PET-OMat-S (machine-learned potential) run on Co5NiS8 in F-43m, Cu substituting for Ni, 1 in 4 finished: substitution energy E_sub = 0.4 eV
r²SCAN+rVV10 run on Mg2ZnSn5O8 in Pmm2, Sb substituting for Mg (site 2 of 2), 1 in 4 finished: substitution energy E_sub = 3.8 eV
r²SCAN+SOC run on GaCu₂AgS₄ in I4̄2m, silicon-for-gallium substitution, 1 in every 4 substituted (remark: doubtful: it includes the strain energy of another functional's geometry) finished: substitution energy E_sub = -0.4 eV
SevenNet-0 (machine-learned potential) run on Ir₅Sc₂P₂ in P4/mmm, gold-for-iridium substitution (14-fold site), 1 in every 20 substituted finished: substitution energy E_sub = -0.2 eV